Calculated properties

Q: What does r²SCAN + spin-orbit coupling give for Hf₂ZrNiPd₃As₄ (Pm, no. 6) (remark: The undoped crystal's own electrons and holes change the coefficient by 10 μV/K or more up to 10²⁰ per cm³ at 300 K, up to 10²¹ at 600 K and up to 10²¹ at 900 K, and the second set's often at heavier doping and lower temperature too. Those values, of which some even have their sign reversed, hang on the overlap, and on giving electrons and holes the same relaxation time. r2SCAN can close a real gap. HSE06 gives these bands no gap)?
A: The intrinsic conductivity per unit relaxation time (σ/τ) at T = 300 K is 19 ×10¹⁸ per Ω m s, the intrinsic conductivity per unit relaxation time (σ/τ) at T = 600 K is 21 ×10¹⁸ per Ω m s and the intrinsic conductivity per unit relaxation time (σ/τ) at T = 900 K is 24 ×10¹⁸ per Ω m s.

Task: estimate the r²SCAN + spin-orbit coupling result for ordered In₀.₇₅Ga₀.₂₅P (P-43m, no. 215).
Answer: intrinsic conductivity per unit relaxation time (σ/τ) at T = 900 K 0.0039 ×10¹⁸ per Ω m s

Task: estimate the HSE06 + spin-orbit coupling result for BaCuSi₂P₃ (P2₁/m, no. 11).
Answer: intrinsic conductivity per unit relaxation time (σ/τ) at T = 600 K 8.1e-05 ×10¹⁸ per Ω m s and intrinsic conductivity per unit relaxation time (σ/τ) at T = 900 K 0.0056 ×10¹⁸ per Ω m s

Task: estimate the HSE06 + spin-orbit coupling result for Th₃P₄ (I-43d, no. 220).
Answer: intrinsic conductivity per unit relaxation time (σ/τ) at T = 300 K 7.9e-05 ×10¹⁸ per Ω m s, intrinsic conductivity per unit relaxation time (σ/τ) at T = 600 K 0.046 ×10¹⁸ per Ω m s and intrinsic conductivity per unit relaxation time (σ/τ) at T = 900 K 0.48 ×10¹⁸ per Ω m s

Q: What does r²SCAN + spin-orbit coupling give for Ba₃Sb₂P (P-62m, no. 189) (remark: The undoped crystal's own electrons and holes change the coefficient by 10 μV/K or more up to 10¹⁹ per cm³ at 600 K and up to 10²⁰ at 900 K, and the second set's often at heavier doping and lower temperature too. Those values, of which some even have their sign reversed, hang on the gap, and on giving electrons and holes the same relaxation time. r2SCAN usually makes a gap too narrow. HSE06 gives these bands a gap of 0.62 eV)?
A: The intrinsic a-axis conductivity normalised by the relaxation time τ at 300 K is 0.00029 ×10¹⁸ per Ω m s, the intrinsic a-axis conductivity normalised by the relaxation time τ at 600 K is 0.032 ×10¹⁸ per Ω m s, the intrinsic a-axis conductivity normalised by the relaxation time τ at 900 K is 0.17 ×10¹⁸ per Ω m s, the intrinsic electrical conductivity in the c direction divided by the relaxation time at 300 K is 0.0030 ×10¹⁸ per Ω m s, the intrinsic electrical conductivity in the c direction divided by the relaxation time at 600 K is 0.41 ×10¹⁸ per Ω m s and the intrinsic electrical conductivity in the c direction divided by the relaxation time at 900 K is 2.9 ×10¹⁸ per Ω m s.

Task: estimate the HSE06 + spin-orbit coupling result for α-MoTe₂.
Answer: intrinsic a-axis conductivity normalised by the relaxation time τ at 600 K 0.00025 ×10¹⁸ per Ω m s, intrinsic a-axis conductivity normalised by the relaxation time τ at 900 K 0.018 ×10¹⁸ per Ω m s, intrinsic electrical conductivity in the c direction divided by the relaxation time at 600 K 0.00016 ×10¹⁸ per Ω m s and intrinsic electrical conductivity in the c direction divided by the relaxation time at 900 K 0.011 ×10¹⁸ per Ω m s

Task: estimate the r²SCAN + spin-orbit coupling result for CuAsS₂ (Pnma, no. 62) (remark: The undoped crystal's own electrons and holes change the coefficient by 10 μV/K or more up to 10¹⁹ per cm³ at 600 K and up to 10²⁰ at 900 K, and the second set's often at heavier doping and lower temperature too. Those values, of which some even have their sign reversed, hang on the gap, and on giving electrons and holes the same relaxation time. r2SCAN usually makes a gap too narrow).
Answer: intrinsic a-axis conductivity normalised by the relaxation time τ at 300 K 0.00017 ×10¹⁸ per Ω m s, intrinsic a-axis conductivity normalised by the relaxation time τ at 600 K 0.048 ×10¹⁸ per Ω m s, intrinsic a-axis conductivity normalised by the relaxation time τ at 900 K 0.38 ×10¹⁸ per Ω m s, ratio of b-axis electrical conductivity to relaxation time at 300 K without doping 0.0016 ×10¹⁸ per Ω m s, ratio of b-axis electrical conductivity to relaxation time at 600 K without doping 0.40 ×10¹⁸ per Ω m s and ratio of b-axis electrical conductivity to relaxation time at 900 K without doping 3.2 ×10¹⁸ per Ω m s

Q: What does r²SCAN + spin-orbit coupling give for Cs₂TeI₆ (Fm-3m, no. 225) (remark: The undoped crystal's own electrons and holes change the coefficient by 10 μV/K or more up to 10¹⁸ per cm³ at 900 K, and the second set's often at heavier doping and lower temperature too. Those values hang on the gap, and on giving electrons and holes the same relaxation time. r2SCAN usually makes a gap too narrow. HSE06 gives these bands a gap of 1.58 eV)?
A: The intrinsic conductivity per unit relaxation time (σ/τ) at T = 900 K is 0.0086 ×10¹⁸ per Ω m s.

Q: What does r²SCAN + spin-orbit coupling give for Ba₅Sn₃ (I4/mcm, no. 140) (remark: The undoped crystal's own electrons and holes change the coefficient by 10 μV/K or more up to 10²⁰ per cm³ at 300 K, up to 10²⁰ at 600 K and up to 10²¹ at 900 K, and the second set's often at heavier doping and lower temperature too. Those values hang on the overlap, and on giving electrons and holes the same relaxation time. r2SCAN can close a real gap. HSE06 gives these bands no gap)?
A: The intrinsic a-axis conductivity normalised by the relaxation time τ at 300 K is 17 ×10¹⁸ per Ω m s, the intrinsic a-axis conductivity normalised by the relaxation time τ at 600 K is 23 ×10¹⁸ per Ω m s, the intrinsic a-axis conductivity normalised by the relaxation time τ at 900 K is 28 ×10¹⁸ per Ω m s, the intrinsic electrical conductivity in the c direction divided by the relaxation time at 300 K is 5.9 ×10¹⁸ per Ω m s, the intrinsic electrical conductivity in the c direction divided by the relaxation time at 600 K is 6.3 ×10¹⁸ per Ω m s and the intrinsic electrical conductivity in the c direction divided by the relaxation time at 900 K is 7.4 ×10¹⁸ per Ω m s.

Q: What does HSE06 + spin-orbit coupling give for Ge₂Sb₂S₅ (P-3m1, no. 164)?
A: The intrinsic conductivity per unit relaxation time (σ/τ) at T = 300 K is 1.7 ×10¹⁸ per Ω m s, the intrinsic conductivity per unit relaxation time (σ/τ) at T = 600 K is 6.0 ×10¹⁸ per Ω m s and the intrinsic conductivity per unit relaxation time (σ/τ) at T = 900 K is 10 ×10¹⁸ per Ω m s.

Task: estimate the r²SCAN + spin-orbit coupling result for ordered Cd₀.₂₅Zn₀.₇₅Te (P-43m, no. 215).
Answer: intrinsic conductivity per unit relaxation time (σ/τ) at T = 900 K 0.0011 ×10¹⁸ per Ω m s

Q: What does r²SCAN + spin-orbit coupling give for Cu₂CdGeTeS₃ (Cm, no. 8) (remark: The undoped crystal's own electrons and holes change the coefficient by 10 μV/K or more up to 10¹⁸ per cm³ at 600 K and up to 10¹⁹ at 900 K, and the second set's often at heavier doping and lower temperature too. Those values, of which some even have their sign reversed, hang on the gap, and on giving electrons and holes the same relaxation time. r2SCAN usually makes a gap too narrow. HSE06 gives these bands a gap of 1.17 eV)?
A: The intrinsic conductivity per unit relaxation time (σ/τ) at T = 300 K is 0.00011 ×10¹⁸ per Ω m s, the intrinsic conductivity per unit relaxation time (σ/τ) at T = 600 K is 0.041 ×10¹⁸ per Ω m s and the intrinsic conductivity per unit relaxation time (σ/τ) at T = 900 K is 0.37 ×10¹⁸ per Ω m s.

Task: estimate the r²SCAN + spin-orbit coupling result for CaAu2SnS4 (I222).
Answer: intrinsic a-axis conductivity normalised by the relaxation time τ at 900 K 0.0010 ×10¹⁸ per Ω m s, ratio of b-axis electrical conductivity to relaxation time at 900 K without doping 0.0015 ×10¹⁸ per Ω m s and intrinsic electrical conductivity in the c direction divided by the relaxation time at 900 K 0.00087 ×10¹⁸ per Ω m s

Q: What does r²SCAN + spin-orbit coupling give for YSiTe₃ (P-31m, no. 162) (remark: The undoped crystal's own electrons and holes change the coefficient by 10 μV/K or more up to 10¹⁸ per cm³ at 900 K, and the second set's often at heavier doping and lower temperature too. Those values hang on the gap, and on giving electrons and holes the same relaxation time. r2SCAN usually makes a gap too narrow. HSE06 gives these bands a gap of 1.21 eV)?
A: The intrinsic a-axis conductivity normalised by the relaxation time τ at 600 K is 0.0017 ×10¹⁸ per Ω m s, the intrinsic a-axis conductivity normalised by the relaxation time τ at 900 K is 0.056 ×10¹⁸ per Ω m s, the intrinsic electrical conductivity in the c direction divided by the relaxation time at 600 K is 0.00064 ×10¹⁸ per Ω m s and the intrinsic electrical conductivity in the c direction divided by the relaxation time at 900 K is 0.021 ×10¹⁸ per Ω m s.

Q: What does r²SCAN + spin-orbit coupling give for Ga₄As₃N (P-43m, no. 215) (remark: The undoped crystal's own electrons and holes change the coefficient by 10 μV/K or more up to 10²¹ per cm³ at 300 K, up to 10²¹ at 600 K and up to 10²¹ at 900 K, and the second set's often at heavier doping and lower temperature too. Those values hang on the overlap, and on giving electrons and holes the same relaxation time. r2SCAN can close a real gap. HSE06 gives these bands no gap)?
A: The intrinsic conductivity per unit relaxation time (σ/τ) at T = 300 K is 17 ×10¹⁸ per Ω m s, the intrinsic conductivity per unit relaxation time (σ/τ) at T = 600 K is 19 ×10¹⁸ per Ω m s and the intrinsic conductivity per unit relaxation time (σ/τ) at T = 900 K is 23 ×10¹⁸ per Ω m s.

Task: estimate the r²SCAN + spin-orbit coupling result for Ca₂SnTe₃ (Immm, no. 71) (remark: The undoped crystal's own electrons and holes change the coefficient by 10 μV/K or more up to 10¹⁸ per cm³ at 900 K, and the second set's often at heavier doping and lower temperature too. Those values hang on the gap, and on giving electrons and holes the same relaxation time. r2SCAN usually makes a gap too narrow. HSE06 gives these bands a gap of 1.51 eV).
Answer: intrinsic conductivity per unit relaxation time (σ/τ) at T = 600 K 0.00015 ×10¹⁸ per Ω m s and intrinsic conductivity per unit relaxation time (σ/τ) at T = 900 K 0.016 ×10¹⁸ per Ω m s

Q: What does HSE06 + spin-orbit coupling give for hexagonal BaTiSe₃?
A: The intrinsic conductivity per unit relaxation time (σ/τ) at T = 300 K is 3.4 ×10¹⁸ per Ω m s, the intrinsic conductivity per unit relaxation time (σ/τ) at T = 600 K is 9.6 ×10¹⁸ per Ω m s and the intrinsic conductivity per unit relaxation time (σ/τ) at T = 900 K is 17 ×10¹⁸ per Ω m s.

Task: estimate the r²SCAN + spin-orbit coupling result for SrAg₂S₂ (P-3m1, no. 164).
Answer: intrinsic a-axis conductivity normalised by the relaxation time τ at 900 K 0.0036 ×10¹⁸ per Ω m s and intrinsic electrical conductivity in the c direction divided by the relaxation time at 900 K 0.0039 ×10¹⁸ per Ω m s

Q: What does r²SCAN + spin-orbit coupling give for Ba₂Ca₂Bi₂Se (I4/mmm, no. 139) (remark: The undoped crystal's own electrons and holes change the coefficient by 10 μV/K or more up to 10¹⁸ per cm³ at 600 K and up to 10¹⁹ at 900 K, and the second set's often at heavier doping and lower temperature too. Those values hang on the gap, and on giving electrons and holes the same relaxation time. r2SCAN usually makes a gap too narrow. HSE06 gives these bands a gap of 0.45 eV)?
A: The intrinsic a-axis conductivity normalised by the relaxation time τ at 300 K is 0.0033 ×10¹⁸ per Ω m s, the intrinsic a-axis conductivity normalised by the relaxation time τ at 600 K is 0.21 ×10¹⁸ per Ω m s, the intrinsic a-axis conductivity normalised by the relaxation time τ at 900 K is 1.0 ×10¹⁸ per Ω m s, the intrinsic electrical conductivity in the c direction divided by the relaxation time at 300 K is 0.00054 ×10¹⁸ per Ω m s, the intrinsic electrical conductivity in the c direction divided by the relaxation time at 600 K is 0.046 ×10¹⁸ per Ω m s and the intrinsic electrical conductivity in the c direction divided by the relaxation time at 900 K is 0.24 ×10¹⁸ per Ω m s.

Task: estimate the HSE06 + spin-orbit coupling result for Li₄Ba₃Sn₈ (C2/m, no. 12).
Answer: intrinsic conductivity per unit relaxation time (σ/τ) at T = 300 K 47 ×10¹⁸ per Ω m s, intrinsic conductivity per unit relaxation time (σ/τ) at T = 600 K 48 ×10¹⁸ per Ω m s and intrinsic conductivity per unit relaxation time (σ/τ) at T = 900 K 51 ×10¹⁸ per Ω m s

Q: What does r²SCAN + spin-orbit coupling give for Sr₂ZnSbP (Cmc2₁, no. 36) (remark: The undoped crystal's own electrons and holes change the coefficient by 10 μV/K or more up to 10¹⁸ per cm³ at 600 K and up to 10¹⁹ at 900 K, and the second set's often at heavier doping and lower temperature too. Those values hang on the gap, and on giving electrons and holes the same relaxation time. r2SCAN usually makes a gap too narrow. HSE06 gives these bands a gap of 0.62 eV)?
A: The intrinsic conductivity per unit relaxation time (σ/τ) at T = 300 K is 0.0020 ×10¹⁸ per Ω m s, the intrinsic conductivity per unit relaxation time (σ/τ) at T = 600 K is 0.15 ×10¹⁸ per Ω m s and the intrinsic conductivity per unit relaxation time (σ/τ) at T = 900 K is 0.78 ×10¹⁸ per Ω m s.

Task: estimate the HSE06 + spin-orbit coupling result for Ba5Bi2O2 (P4/mmm).
Answer: intrinsic conductivity per unit relaxation time (σ/τ) at T = 300 K 0.031 ×10¹⁸ per Ω m s, intrinsic conductivity per unit relaxation time (σ/τ) at T = 600 K 0.39 ×10¹⁸ per Ω m s and intrinsic conductivity per unit relaxation time (σ/τ) at T = 900 K 1.2 ×10¹⁸ per Ω m s

Task: estimate the HSE06 + spin-orbit coupling result for half-Heusler LuNiSb.
Answer: intrinsic conductivity per unit relaxation time (σ/τ) at T = 300 K 0.010 ×10¹⁸ per Ω m s, intrinsic conductivity per unit relaxation time (σ/τ) at T = 600 K 0.52 ×10¹⁸ per Ω m s and intrinsic conductivity per unit relaxation time (σ/τ) at T = 900 K 2.5 ×10¹⁸ per Ω m s

Q: What does HSE06 + spin-orbit coupling give for BaYAuTe₂Se (Cmcm, no. 63)?
A: The intrinsic conductivity per unit relaxation time (σ/τ) at T = 600 K is 3.3e-05 ×10¹⁸ per Ω m s and the intrinsic conductivity per unit relaxation time (σ/τ) at T = 900 K is 0.0028 ×10¹⁸ per Ω m s.

Task: estimate the r²SCAN + spin-orbit coupling result for NbS4 (C2/c) (remark: The undoped crystal's own electrons and holes change the coefficient by 10 μV/K or more up to 10¹⁸ per cm³ at 900 K, and the second set's often at heavier doping and lower temperature too. Those values hang on the gap, and on giving electrons and holes the same relaxation time. r2SCAN usually makes a gap too narrow).
Answer: intrinsic conductivity per unit relaxation time (σ/τ) at T = 600 K 0.00033 ×10¹⁸ per Ω m s and intrinsic conductivity per unit relaxation time (σ/τ) at T = 900 K 0.020 ×10¹⁸ per Ω m s

Q: What does r²SCAN + spin-orbit coupling give for spinel AgIn₅S₈ (remark: The undoped crystal's own electrons and holes change the coefficient by 10 μV/K or more up to 10¹⁹ per cm³ at 600 K and up to 10²⁰ at 900 K, and the second set's often at heavier doping and lower temperature too. Those values, of which some even have their sign reversed, hang on the gap, and on giving electrons and holes the same relaxation time. r2SCAN usually makes a gap too narrow. HSE06 gives these bands a gap of 0.95 eV)?
A: The intrinsic conductivity per unit relaxation time (σ/τ) at T = 300 K is 0.0014 ×10¹⁸ per Ω m s, the intrinsic conductivity per unit relaxation time (σ/τ) at T = 600 K is 0.22 ×10¹⁸ per Ω m s and the intrinsic conductivity per unit relaxation time (σ/τ) at T = 900 K is 1.2 ×10¹⁸ per Ω m s.

Task: estimate the r²SCAN + spin-orbit coupling result for ErAgSi (P-62m, no. 189) (remark: The undoped crystal's own electrons and holes change the coefficient by 10 μV/K or more up to 10²¹ per cm³ at 300 K, up to 10²¹ at 600 K and up to 10²¹ at 900 K, and the second set's often at heavier doping and lower temperature too. Those values, of which some even have their sign reversed, hang on the overlap, and on giving electrons and holes the same relaxation time. r2SCAN can close a real gap. In the DFT code and without spin-orbit coupling, HSE06 gives these bands no gap).
Answer: intrinsic conductivity per unit relaxation time (σ/τ) at T = 300 K 41 ×10¹⁸ per Ω m s, intrinsic conductivity per unit relaxation time (σ/τ) at T = 600 K 45 ×10¹⁸ per Ω m s and intrinsic conductivity per unit relaxation time (σ/τ) at T = 900 K 50 ×10¹⁸ per Ω m s

Task: estimate the r²SCAN + spin-orbit coupling result for Sr₅As₂P₆ (C2/m, no. 12) (remark: The undoped crystal's own electrons and holes change the coefficient by 10 μV/K or more up to 10¹⁸ per cm³ at 900 K, and the second set's often at heavier doping and lower temperature too. Those values hang on the gap, and on giving electrons and holes the same relaxation time. r2SCAN usually makes a gap too narrow. HSE06 gives these bands a gap of 1.70 eV).
Answer: undoped electrical conductivity over relaxation time along the best-conducting direction at 900 K 0.0042 ×10¹⁸ per Ω m s, second-largest principal value of intrinsic σ/τ at 900 K 0.0033 ×10¹⁸ per Ω m s and undoped σ/τ along the least conducting axis at 900 K 0.0021 ×10¹⁸ per Ω m s

Task: estimate the HSE06 + spin-orbit coupling result for BaSn2 (P-3m1).
Answer: intrinsic conductivity per unit relaxation time (σ/τ) at T = 300 K 6.3 ×10¹⁸ per Ω m s, intrinsic conductivity per unit relaxation time (σ/τ) at T = 600 K 13 ×10¹⁸ per Ω m s and intrinsic conductivity per unit relaxation time (σ/τ) at T = 900 K 21 ×10¹⁸ per Ω m s

Task: estimate the r²SCAN + spin-orbit coupling result for LaCuMgSe₃ (P2₁/m, no. 11) (remark: The undoped crystal's own electrons and holes change the coefficient by 10 μV/K or more up to 10¹⁸ per cm³ at 900 K, and the second set's often at heavier doping and lower temperature too. Those values hang on the gap, and on giving electrons and holes the same relaxation time. r2SCAN usually makes a gap too narrow. HSE06 gives these bands a gap of 1.49 eV).
Answer: undoped electrical conductivity over relaxation time along the best-conducting direction at 600 K 0.00067 ×10¹⁸ per Ω m s, undoped electrical conductivity over relaxation time along the best-conducting direction at 900 K 0.027 ×10¹⁸ per Ω m s, second-largest principal value of intrinsic σ/τ at 600 K 0.00051 ×10¹⁸ per Ω m s, second-largest principal value of intrinsic σ/τ at 900 K 0.021 ×10¹⁸ per Ω m s, undoped σ/τ along the least conducting axis at 600 K 0.00014 ×10¹⁸ per Ω m s and undoped σ/τ along the least conducting axis at 900 K 0.0055 ×10¹⁸ per Ω m s

Q: What does HSE06 + spin-orbit coupling give for Ba₃Cd₂Sb₄ (C2/m, no. 12)?
A: The intrinsic conductivity per unit relaxation time (σ/τ) at T = 300 K is 8.9 ×10¹⁸ per Ω m s, the intrinsic conductivity per unit relaxation time (σ/τ) at T = 600 K is 13 ×10¹⁸ per Ω m s and the intrinsic conductivity per unit relaxation time (σ/τ) at T = 900 K is 17 ×10¹⁸ per Ω m s.

Task: estimate the HSE06 + spin-orbit coupling result for BiRe₂O₆ (C2/c, no. 15).
Answer: intrinsic conductivity per unit relaxation time (σ/τ) at T = 300 K 92 ×10¹⁸ per Ω m s, intrinsic conductivity per unit relaxation time (σ/τ) at T = 600 K 89 ×10¹⁸ per Ω m s and intrinsic conductivity per unit relaxation time (σ/τ) at T = 900 K 86 ×10¹⁸ per Ω m s